DFT results

Within r2SCAN with HSE06 band edges, a silicon atom occupying an aluminum lattice site (Si_Al) in AlGa2N3 (space group Imm2) (in the growth limit that most favours this defect) is found to have a formation energy with Fermi level at valence band top (charge +1) of -2.45 eV and a formation energy with Fermi level at valence band top (charge 0) of 1.28 eV.
InB3NP3 (space group Pm) (at 12 GPa) was studied in HSEsol, where its density of states within about 0.2 eV of the Fermi level equals 0.155 states/eV per atom.
Ga2Pd2YCa (space group P-3m1) was studied in r²SCAN, where its formation energy equals -0.82 eV per atom.
Within r2SCAN+rVV10 shifted to the HSE06 gap, C14H11N3S2 (space group P-1) is found to have a refractive index at long wavelengths of 2.24, an electronic permittivity of 5.03, a birefringence at long wavelengths of 1.112, a birefringence at 589 nm of 1.167 and an onset of direct absorption at 1 per μm of 1.79 eV.
Within HSE06, a substitutional selenium impurity (Se_P) in fibrous red phosphorus (P) (2i site at (0.29, 0.37, 0.33)) is found to have a transition level above valence band (+1/0) of 1.08 eV, a transition level below conduction band (+1/0) of 1.26 eV, a transition level above valence band (0/-1) of 1.83 eV and a transition level below conduction band (0/-1) of 0.52 eV.
Within r2SCAN+rVV10, PaAgKTe3 (space group Cmcm) is found to have a sizes of spin moments (with spin-orbit coupling, Pa) of 0.99 μB.
An antimony atom occupying a zirconium lattice site (Sb_Zr) in polar orthorhombic zirconia was studied in r2SCAN with HSE06 band edges, where its emission width at 300 K (hole capture at charge -1) equals 0.63 eV.
Within r²SCAN, Zr2O9As2 (space group Cmce) (600 K) is found to have a lattice thermal conductivity (a) of 1.9 W/(m K), a lattice thermal conductivity (b) of 2.1 W/(m K) and a lattice thermal conductivity (c) of 1.8 W/(m K).
Within HISS, tantalum nitride (space group P6_3/mmc) is found to have a density of states within about 0.4 eV of the Fermi level of 0.099 states/eV per atom.
Within r²SCAN, NbMoIr2Co4 (space group Pm) (1 + 1 superlattice) is found to have a mean distance from Mo to its 12 nearest neighbours of 2.628 Å and a mean distance from Nb to its 12 nearest neighbours of 2.639 Å.
Within r²SCAN, Eu2LiCsO4 (space group Cmcm) is found to have a magnetisation of 1.09 T and a spin polarisation at Fermi level of 100 %.
Within r²SCAN, Ga5Rh4Mn (space group P4/mmm) is found to have a log moment slope with log volume of 1.48 and a hydrostatic bulk modulus of 168 GPa.
C2H6AlBr3Te (space group Pbcm) was studied in r2SCAN+rVV10, where its calculated least direct gap equals 4.06 eV and its calculated band gap with spin-orbit coupling equals 3.91 eV.
Within r²SCAN, Pd7Mg3P4 (space group C2/m) is found to have a mean Bader basin volume (Mg) of 6.0 Å³, a mean Bader basin volume (Pd) of 18.5 Å³ and a mean Bader basin volume (P) of 17.8 Å³.
UMnKS3 (space group Cmcm) was studied in HSE06, where its calculated band gap equals 0.00 eV.
Within GGA-PBEsol, Sr2TeH2 (space group I4/mmm) (remark: without LO-TO splitting) is found to have a highest zone-center phonon frequency of 892 cm⁻¹.
AlIr3Hf2 (space group P6_3/mmc) was studied in r²SCAN, where its resistivity times mean free path along worst axis equals 15.9 ×10⁻¹⁶ Ω m².
Within r2SCAN+U, NbCr7Ca8O32 (space group I222) (remark: the magnetic order is undecided) is found to have a net magnetic moment of 0.02 μB per atom.
Within LDA, Hf3Te2 (space group I4/mmm) (+1.5% biaxial strain in the (001) plane) is found to have a calculated band gap of 0.00 eV.
molybdenum trichloride (space group Pm-3m) was studied in SCAN, where its density of states within about 0.2 eV of the Fermi level equals 1.147 states/eV per atom and its mean Fermi velocity equals 3.615 10⁵ m/s.
Within r²SCAN, MgB (space group R-3m) is found to have an absorption of a small sphere in water (400 to 700 nm) of 27 μm²/μm³ and an absorption of a small sphere in water (700 to 1350 nm) of 4.4 μm²/μm³.
Within r²SCAN, Al3TiY2 (space group R-3m) is found to have a field gradient Vzz (Y) of 6.61 ×10²¹ V/m², a field gradient's asymmetry (Y) of 0.00, a field gradient Vzz (Ti) of -1.34 ×10²¹ V/m², a field gradient's asymmetry (Ti) of 0.00, a quadrupole coupling size (Ti) of 7.98 MHz and a highest NQR line (Ti) of 1.71 MHz.
Within r²SCAN, Al4AuGdGe2 (space group R-3m) is found to have a magnetisation of 0.52 T and a spin polarisation at Fermi level of 6 %.
Ge8Se7S (space group P-1) was studied in r2SCAN+rVV10, where its highest mode slope equals -0.8 cm-1/GPa, its highest mode Gruneisen parameter equals -0.07, its least Gruneisen parameter of modes from 50 cm-1 equals -0.22 and its bulk modulus equals 26 GPa.